Formula	Space group	Theory	Result
CdCl2-type cobalt dichloride	R-3m, No. 166	DFT (r2SCAN)	unit cell volume (hexagonal axes, Z = 3) 195.4 Å³
Ti4Au3	I4/mmm, No. 139	DFT (PBEsol)	conventional cell volume 229.7 Å³; number of formula units Z 2; volume per atom 16.41 Å³
MnFe4	Fmmm, No. 69	DFT (r2SCAN)	unit cell volume 242.0 Å³; number of atoms in the cell 20; volume per atom 12.10 Å³
TiVCoAl	F-43m, No. 216	r2SCAN+rVV10	volume of the conventional unit cell (Z = 4) 215.2 Å³
CaPb2O3	Pnma, No. 62	DFT (r2SCAN)	cell volume 469.7 Å³; number of formula units Z 4
InGa4P3Sb2	Imm2, No. 44	DFT (r2SCAN)	unit cell volume 490.5 Å³; number of formula units Z 2
VWCN	P3m1	PET-OMat-S (machine-learned potential)	volume of the unit cell 39.04 Å³; number of atoms in the cell 4
Tl2Cu2GeS4	Ibam, No. 72	HSE06+D3	unit-cell volume 744.5 Å³; number of atoms in the cell 36
La3Co3Sb	P2_1/m, No. 11	DFT (r2SCAN)	volume of the conventional unit cell (Z = 2) 348.0 Å³; volume per atom 24.86 Å³
TlMn2Br6	P-31m, No. 162	r2SCAN+U+rVV10	volume of the unit cell 535.5 Å³; number of formula units Z 2
IrAlF6	R-3, No. 148	DFT (r2SCAN)	unit cell volume (hexagonal axes, Z = 3) 271.1 Å³
MgAs2O6	P-31m, No. 162	DFT (LDA)	volume of the conventional unit cell (9 atoms) 90.02 Å³
Ni6SiSb	P4/mmm, No. 123	DFT (PBEsol)	cell volume V 91.32 Å³; number of atoms in the cell 8
Li13I17	Fmm2	r2SCAN+D4	unit cell volume (Z = 4) 3604 Å³
Ru4Al3In9	P1, No. 1	SevenNet-l3i5 (machine-learned potential)	volume of the unit cell 344.4 Å³; number of formula units Z 1
NbWTa2Ge8	Pmmm, No. 47	DFT (PBEsol)	unit cell volume 187.8 Å³; number of atoms in the cell 12; volume per atom 15.65 Å³
AgSnSeF	P4/nmm, No. 129	DFT (r2SCAN)	unit-cell volume (Z = 2) 156.1 Å³; volume per atom 19.51 Å³
TiTa2B4	Immm, No. 71	HSEsol	volume of the conventional unit cell 138.2 Å³; number of formula units Z 2
CaMgAu2	P4/mmm, No. 123	HSE03	cell volume V (Z = 1) 83.97 Å³
La6CuSb2	P-62m, No. 189	r2SCAN+rVV10	conventional cell volume 283.6 Å³; number of formula units Z 1
Cs2TiF6	P-3m1	DFT (PBEsol)	unit cell volume 163.7 Å³; number of formula units Z 1
Ti2Rh2AsP	P-4m2, No. 115	vdW-DF3-opt2	volume of the unit cell 97.40 Å³; number of atoms in the cell 6; volume per atom 16.23 Å³
B2 VRu	-	DFT (LDA)	volume of the unit cell 25.64 Å³; number of formula units Z 1
NiGeO3	R-3, No. 148	rigid-ion Morse (force field)	conventional cell volume (hexagonal axes) 293.0 Å³; number of formula units Z 6